* LaYO3 (R-3): GAM unit cell volume (hexagonal axes) 496.5 Å³, number of atoms in the cell 30, volume per atom 16.55 Å³
* charge-disproportionated CaFeO3: DFT-HSE06 volume of the conventional unit cell (Z = 4) 212.0 Å³, volume per atom 10.60 Å³